With r2SCAN meta-GGA, we obtain for L21 FeGaNi2 a volume of the unit cell (16 atoms) of 185.9 Å³.
Calculations on monoclinic Ge3N8Si2Sn (space group #6) with DFT (PBEsol) yield a volume of the conventional unit cell (14 atoms) of 172.9 Å³ and a volume per atom of 12.35 Å³.
With DFT (PBEsol), we obtain for orthorhombic Ni5Ti3 (space group #65) a cell volume V of 196.5 Å³, a number of formula units Z of 2 and a volume per atom of 12.28 Å³.
With r2SCAN meta-GGA, we obtain for Rb2MgHfO4 (space group Pnnm) a volume of the unit cell (Z = 2) of 233.0 Å³ and a volume per atom of 14.56 Å³.
With DFT (PBEsol), we obtain for hexagonal AsAuSr (space group #194) a volume of the conventional unit cell of 144.7 Å³, a number of atoms in the cell of 6 and a volume per atom of 24.11 Å³.
Calculations on TaVP2O10 (space group P4mm) with r2SCAN meta-GGA yield a unit-cell volume of 162.3 Å³, a number of atoms in the cell of 14 and a volume per atom of 11.60 Å³.
Calculations on orthorhombic C2HfLuSc (space group #44) with rev-vdW-DF2 yield a unit cell volume (10 atoms) of 157.4 Å³.
Calculations on CaCr2O4 (space group P2/c) with r2SCAN+U yield a unit cell volume of 163.5 Å³, a number of atoms in the cell of 14 and a volume per atom of 11.68 Å³.